First-principles data

At the PET-OMat-S (machine-learned potential) level, NiAl2 (Fm-3m) (on the lattice of NiSi2) shows a GH of 38.18 GPa, a VRH Young's modulus of 107.7 GPa, an elastic tensor component C11 of 256.2 GPa, an elastic tensor component C12 of 173.0 GPa, an elastic tensor component C44 of 36.04 GPa and a Poisson's ratio νH in the Hill approximation of 0.411. According to r2SCAN, cubic Cs2NaGaBr6 (No. 225) (constrained to the Cs2NaInBr6 lattice) has a GH of 8.86 GPa, a VRH Young's modulus of 21.88 GPa, an elastic tensor component C11 of 26.06 GPa, an elastic tensor component C12 of 7.63 GPa and an elastic tensor component C44 of 8.63 GPa. According to r2SCAN, GaAl4N5 (Imm2) (on the lattice of InAl4N5) has a GH of 123.8 GPa, a VRH Young's modulus of 295.9 GPa, a Poisson's ratio νH in the Hill approximation of 0.195, a polycrystalline longitudinal sound velocity of 9.473 km s⁻¹ and a speed of sound (shear waves, polycrystal) of 5.830 km s⁻¹. According to MACE-MPA-0 (machine-learned potential), V3Co4Ge2Si2 (Immm) has a GH of 73.35 GPa, a VRH Young's modulus of 193.4 GPa, a Poisson's ratio νH in the Hill approximation of 0.319, a polycrystalline longitudinal sound velocity of 6.239 km s⁻¹, a speed of sound (shear waves, polycrystal) of 3.220 km s⁻¹ and a θD from elastic constants of 461.4 K. According to MACE-MPA-0 (machine-learned potential), orthorhombic ScHfIr2 (No. 65) (remark: doubtful: it relaxed to a cell whose proportions differ from the given one's by over 8%) has a GH of 32.14 GPa, a VRH Young's modulus of 90.77 GPa, a Poisson's ratio νH in the Hill approximation of 0.412, a polycrystalline longitudinal sound velocity of 3.832 km s⁻¹, a speed of sound (shear waves, polycrystal) of 1.483 km s⁻¹ and a θD from elastic constants of 193.7 K. At the PET-OMat-S (machine-learned potential) level, Mg4GeTeSe4 (I4/m) shows a GH of 35.69 GPa, a VRH Young's modulus of 87.64 GPa, an elastic tensor component C11 of 109.7 GPa, an elastic tensor component C12 of 32.48 GPa, an elastic tensor component C13 of 25.17 GPa and an elastic tensor component C33 of 99.19 GPa. According to PBEsol, tetragonal ordered Hf0.75Zr0.25Fe (No. 123) has a GH of 80.95 GPa, a VRH Young's modulus of 211.9 GPa, an elastic tensor component C11 of 341.4 GPa, an elastic tensor component C12 of 108.7 GPa, an elastic tensor component C13 of 104.2 GPa and an elastic tensor component C33 of 345.7 GPa. At the MACE-MPA-0 (machine-learned potential) level, trigonal VTiSiC3 (No. 156) shows a GH of 48.14 GPa, a VRH Young's modulus of 129.7 GPa, an elastic tensor component C11 of 235.1 GPa, an elastic tensor component C12 of 127.7 GPa, an elastic tensor component C13 of 69.35 GPa and an elastic tensor component C33 of 272.1 GPa.